Simulation summary

[DFT-r2SCAN] Hf5Rh3 (P4/mmm): calculated E_gap with SO coupling = 0.00 eV
[DFT-r2SCAN] tetragonal intermetallic Mg5Au4Ga4 (I4/m, tetragonal): calculated E_gap with SO coupling = 0.00 eV
[DFT-r2SCAN] tetragonal intermetallic TiAgAu (P4/nmm, tetragonal): calculated E_gap with SO coupling = 0.00 eV
[r²SCAN+rVV10] monoclinic Rb3Pa2PuTe6 (rubidium protactinium plutonium telluride) (C2/m, monoclinic): calculated E_gap with SO coupling = 0.00 eV
[DFT-HSE06] orthorhombic In3Te (indium telluride) (Imma, orthorhombic): calculated E_gap with SO coupling = 0.00 eV
[DFT-HSE06] trigonal CdSb2 (cadmium antimonide) (P-3m1, trigonal): calculated E_gap with SO coupling = 0.00 eV
[DFT-HSE06] monoclinic ordered CoTe1.5Se0.5 (C2/m, monoclinic): calculated E_gap with SO coupling = 0.00 eV
[DFT-HSE06] orthorhombic ScTe2 (scandium telluride) (Immm, orthorhombic): calculated E_gap with SO coupling = 0.00 eV
[DFT-HSE06] Ba5RhBi2 (Pbam): calculated E_gap with SO coupling = 0.00 eV
[DFT-r2SCAN] BaAu4In4 (P42/nmc): calculated E_gap with SO coupling = 0.00 eV
[DFT-HSE06] rhombohedral InSnPo (R-3m, rhombohedral): calculated E_gap with SO coupling = 0.13 eV
[DFT-HSE06] monoclinic B8O (Pm, monoclinic): calculated E_gap with SO coupling = 2.88 eV
[DFT-HSE06] rhombohedral Bi3In3Se8 (bismuth indium selenide) (R-3m, rhombohedral): calculated E_gap with SO coupling = 0.00 eV
[DFT-r2SCAN] tetragonal intermetallic HfGa2 (I41/amd, tetragonal): calculated E_gap with SO coupling = 0.00 eV
[r²SCAN+rVV10] CsCuPaS4 (P21/m): calculated E_gap with SO coupling = 0.00 eV
[r²SCAN+rVV10] monoclinic intermetallic Ba4RhAu (C2/c, monoclinic): calculated E_gap with SO coupling = 0.00 eV
[DFT-r2SCAN] LaIrAl (Pnma): calculated E_gap with SO coupling = 0.00 eV
[DFT-r2SCAN] Pd6SnTe2 (I4mm): calculated E_gap with SO coupling = 0.00 eV
[DFT-r2SCAN] rhombohedral Au2SiSb (R-3m, rhombohedral): calculated E_gap with SO coupling = 0.00 eV
[DFT-r2SCAN] orthorhombic intermetallic Sr3Au2Zn3 (Cmcm, orthorhombic): calculated E_gap with SO coupling = 0.00 eV
[DFT-HSE06] trigonal FrRb7O3 (francium rubidium oxide) (P3m1, trigonal): calculated E_gap with SO coupling = 0.00 eV
[r²SCAN+rVV10] orthorhombic intermetallic Ca2SnBi5 (Imm2, orthorhombic): calculated E_gap with SO coupling = 0.00 eV
[r²SCAN+rVV10] CaHfBi2 (R3m): calculated E_gap with SO coupling = 0.00 eV
[DFT-r2SCAN] cubic intermetallic MnRuPtAl (F-43m, cubic): calculated E_gap with SO coupling = 0.00 eV
[DFT-HSE06] TaNbO5 (C2/c, monoclinic), chemically disordered alloy: calculated E_gap with SO coupling = 4.29 eV, calculated smallest direct gap = 4.50 eV, calculated band-gap bowing = 0.65 eV
[DFT-r2SCAN] monoclinic PdPt2Te4 (palladium platinum telluride) (C2/m, monoclinic): calculated E_gap with SO coupling = 0.00 eV
[DFT-r2SCAN] tetragonal intermetallic Ca2Ag3ZnSn4 (P-4m2, tetragonal): calculated E_gap with SO coupling = 0.00 eV
[DFT-HSE06] monoclinic AgSn2Sb3 (silver tin antimonide) (Cc, monoclinic): calculated E_gap with SO coupling = 0.00 eV
[DFT-r2SCAN] monoclinic Sr2Ir2Si2B (C2/m, monoclinic): calculated E_gap with SO coupling = 0.00 eV
[DFT-r2SCAN] Hf2Ti4Ge3N3 (C2/c): calculated E_gap with SO coupling = 0.00 eV
[r²SCAN+rVV10] trigonal Y3PTe2 (P-3m1, trigonal): calculated E_gap with SO coupling = 0.00 eV
[DFT-r2SCAN] Mn3SnC (Pm-3m): calculated E_gap with SO coupling = 0.00 eV